First-principles data

O4ScV (space group P-1, triclinic) was studied in r2SCAN+rVV10, where its volume of the conventional unit cell equals 128.4 Å³, its number of formula units Z equals 2 and its volume per atom equals 10.70 Å³.